First-principles data

crystal  symmetry  theory  result
Be2MnTe3  Imm2  r2SCAN+rVV10  E_form -0.46 eV atom⁻¹
LaFe8Si5  #140  r2SCAN+SOC  MCA constant -0.79 MJ/m³; magneto-crystalline anisotropy energy E_MCA -0.12 meV per magnetic atom; total spin magnetisation (μ₀M_spin) 1.15 T